r2SCAN meta-GGA run on GeN2PTi4 (space group No. 187) finished: energy above hull = 49 meV/atom, cohesive energy = 5.87 eV/atom, states at Fermi level = 0.37 per eV per atom, unenhanced Sommerfeld coefficient = 6.96 mJ/(mol K²), density = 5.38 g/cm³
r2SCAN meta-GGA run on HfRh5Y4 (space group No. 123) finished: energy above hull = 6 meV/atom, cohesive energy = 5.89 eV/atom, states at Fermi level = 0.50 per eV per atom, unenhanced Sommerfeld coefficient = 11.8 mJ/(mol K²), density = 8.98 g/cm³, formation energy with spin-orbit coupling = -0.882 eV/atom
r2SCAN meta-GGA run on TiV5W4 (space group No. 123) finished: energy above hull = 31 meV/atom, cohesive energy = 6.03 eV/atom, states at Fermi level = 0.98 per eV per atom, unenhanced Sommerfeld coefficient = 23.0 mJ/(mol K²), density = 11.77 g/cm³, formation energy with spin-orbit coupling = -0.029 eV/atom
r2SCAN meta-GGA run on Ti3Ta2Mo3 (space group Immm) finished: energy above hull = 94 meV/atom, cohesive energy = 5.90 eV/atom, states at Fermi level = 1.23 per eV per atom, unenhanced Sommerfeld coefficient = 23.28 mJ/(mol K²), density = 9.99 g/cm³, formation energy with spin-orbit coupling = -0.043 eV/atom
r2SCAN meta-GGA run on CaAu2Sn (space group P63/mmc) finished: energy above hull = 20 meV/atom, cohesive energy = 3.67 eV/atom, states at Fermi level = 0.46 per eV per atom, unenhanced Sommerfeld coefficient = 4.36 mJ/(mol K²), density = 10.21 g/cm³, formation energy with spin-orbit coupling = -0.619 eV/atom
r2SCAN meta-GGA run on Al3LaPd2 (space group No. 63) finished: energy above hull = 36 meV/atom, cohesive energy = 4.66 eV/atom, states at Fermi level = 0.44 per eV per atom, unenhanced Sommerfeld coefficient = 6.30 mJ/(mol K²), density = 6.30 g/cm³
r2SCAN meta-GGA run on Ir2Ti3W (space group No. 65) finished: energy above hull = 0.0 meV/atom, cohesive energy = 6.78 eV/atom, states at Fermi level = 0.34 per eV per atom, unenhanced Sommerfeld coefficient = 4.86 mJ/(mol K²), density = 13.1 g/cm³, formation energy with spin-orbit coupling = -0.728 eV/atom
r2SCAN meta-GGA run on NNb2 (space group No. 58) finished: energy above hull = 37 meV/atom, cohesive energy = 6.90 eV/atom, states at Fermi level = 0.45 per eV per atom, unenhanced Sommerfeld coefficient = 3.21 mJ/(mol K²), density = 8.22 g/cm³ [measured: NNb2 (hexagonal, P63/mmc): density 8.31 g/cm³ (theoretical density)]
r2SCAN meta-GGA run on B2Mo2Ti (space group No. 127) finished: energy above hull = 5 meV/atom, cohesive energy = 6.35 eV/atom, states at Fermi level = 0.21 per eV per atom, unenhanced Sommerfeld coefficient = 2.55 mJ/(mol K²), density = 7.72 g/cm³
r2SCAN meta-GGA run on GaMg3 (space group No. 221) finished: energy above hull = 45 meV/atom, cohesive energy = 2.07 eV/atom, states at Fermi level = 0.37 per eV per atom, unenhanced Sommerfeld coefficient = 3.48 mJ/(mol K²), density = 2.95 g/cm³
r2SCAN meta-GGA run on AgAl6Sr (space group No. 123) finished: energy above hull = 23 meV/atom, cohesive energy = 3.45 eV/atom, states at Fermi level = 0.31 per eV per atom, unenhanced Sommerfeld coefficient = 5.92 mJ/(mol K²), density = 3.59 g/cm³
r2SCAN meta-GGA run on CuMn2Rh9 (space group No. 123) finished: energy above hull = 43 meV/atom, cohesive energy = 5.06 eV/atom, states at Fermi level = 1.20 per eV per atom, unenhanced Sommerfeld coefficient = 33.8 mJ/(mol K²), density = 11.22 g/cm³